Computed values

[r2SCAN shifted to the HSE06 gap] alpha-Ta2SrO6: onset of direct absorption at 1 per μm = 5.13 eV, theoretical onset above band gap = 0.27 eV, onset of direct absorption at 10 per μm = 5.27 eV, direct absorption at 589 nm = 0.00 per μm, efficiency of an ideal solar cell 0.5 μm thick by direct absorption = 0.0 %
[r2SCAN shifted to the HSE06 gap] SrPtP2O8 (C2/m): onset of direct absorption at 1 per μm = 3.94 eV, theoretical onset above band gap = 0.51 eV, onset of direct absorption at 10 per μm = 4.86 eV, direct absorption at 589 nm = 0.00 per μm, efficiency of an ideal solar cell 0.5 μm thick by direct absorption = 0.1 %
[r2SCAN shifted to the HSE06 gap] K2Cu3Ge5O14 (P-1): onset of direct absorption at 1 per μm = 3.76 eV, theoretical onset above band gap = 0.01 eV, onset of direct absorption at 10 per μm = 4.09 eV, direct absorption at 589 nm = 0.00 per μm, efficiency of an ideal solar cell 0.5 μm thick by direct absorption = 0.4 %
[r2SCAN+rVV10 shifted to the HSE06 gap] ClF3 (Pnma): onset of direct absorption at 1 per μm = 4.90 eV, theoretical onset above band gap = 0.03 eV, onset of direct absorption at 10 per μm = 5.14 eV, direct absorption at 589 nm = 0.00 per μm, efficiency of an ideal solar cell 0.5 μm thick by direct absorption = 0.0 %
[r2SCAN shifted to the HSE06 gap] sodium barium neptunium fluoride Na2BaNpF8 (I-4m2): onset of direct absorption at 1 per μm = 6.83 eV, theoretical onset above band gap = 2.71 eV, onset of direct absorption at 10 per μm = 7.03 eV, direct absorption at 589 nm = 0.00 per μm, efficiency of an ideal solar cell 0.5 μm thick by direct absorption = 0.0 %
[r2SCAN+rVV10 shifted to the HSE06 gap] indium gallium aluminum bromide InGaAl2Br8 (P-3m1): onset of direct absorption at 1 per μm = 3.94 eV, theoretical onset above band gap = 0.33 eV, onset of direct absorption at 10 per μm = 4.78 eV, direct absorption at 589 nm = 0.00 per μm, efficiency of an ideal solar cell 0.5 μm thick by direct absorption = 0.1 %
[r2SCAN+rVV10 shifted to the HSE06 gap] Sm2SeCl4 (C2/c) (remark: 4f levels left out): onset of direct absorption at 1 per μm = 4.18 eV, theoretical onset above band gap = 0.07 eV, onset of direct absorption at 10 per μm = 4.28 eV, direct absorption at 589 nm = 0.00 per μm, efficiency of an ideal solar cell 0.5 μm thick by direct absorption = 0.0 %
[r2SCAN+U shifted to the HSE06 gap] manganese chromium oxide Mn3Cr2O8 (C2/m): onset of direct absorption at 1 per μm = 3.00 eV, theoretical onset above band gap = 0.12 eV, onset of direct absorption at 10 per μm = 3.35 eV, direct absorption at 589 nm = 0.00 per μm, efficiency of an ideal solar cell 0.5 μm thick by direct absorption = 4.4 %
[r2SCAN shifted to the HSE06 gap + SOC] PbHF3 (P2_1/m): onset of direct absorption at 1 per μm = 5.76 eV, theoretical onset above band gap = 0.37 eV, onset of direct absorption at 10 per μm = 5.99 eV, direct absorption at 589 nm = 0.00 per μm, efficiency of an ideal solar cell 0.5 μm thick by direct absorption = 0.0 %
[r2SCAN+rVV10 shifted to the HSE06 gap] NO3Br (P2_12_12_1): onset of direct absorption at 1 per μm = 4.00 eV, theoretical onset above band gap = 0.34 eV, onset of direct absorption at 10 per μm = 4.59 eV, direct absorption at 589 nm = 0.00 per μm, efficiency of an ideal solar cell 0.5 μm thick by direct absorption = 0.0 %
[r2SCAN shifted to the HSE06 gap] HgTeO3 (P-1): onset of direct absorption at 1 per μm = 3.85 eV, theoretical onset above band gap = 0.29 eV, onset of direct absorption at 10 per μm = 4.13 eV, direct absorption at 589 nm = 0.00 per μm, efficiency of an ideal solar cell 0.5 μm thick by direct absorption = 0.2 %
[r2SCAN+rVV10 shifted to the HSE06 gap] C4H4O5N (P-1): onset of direct absorption at 1 per μm = 4.14 eV, theoretical onset above band gap = 0.06 eV, onset of direct absorption at 10 per μm = 4.47 eV, direct absorption at 589 nm = 0.00 per μm, efficiency of an ideal solar cell 0.5 μm thick by direct absorption = 0.0 %